Simulation summary

r²SCAN predicts that LiNa2Cs3Sb2 in P63/mmc has a density of 3.47 g/cc, a formation energy with respect to competing phases of 27 meV/atom and a cohesive energy (E_coh) of 1.93 eV per atom.

GGA-PBE predicts that WHfC2 in R-3m has a density of 14.12 g/cc, a formation energy with respect to competing phases of 113 meV/atom, a cohesive energy (E_coh) of 8.05 eV per atom and a density of states at the Fermi level of 0.28 per eV per atom.

r²SCAN predicts that AlHg2CsF6 in Pmmm has a density of 6.67 g/cc, a formation energy with respect to competing phases of 39 meV/atom and a cohesive energy (E_coh) of 3.74 eV per atom.

When MnSnF6 (R-3) is measured, the density is 3.98 g/cm³ (LiSbF6 type, pycnometry). r²SCAN gives MnSnF6 in R-3 a density of 4.13 g/cc, a formation energy with respect to competing phases of -93 meV/atom and a cohesive energy (E_coh) of 4.29 eV per atom.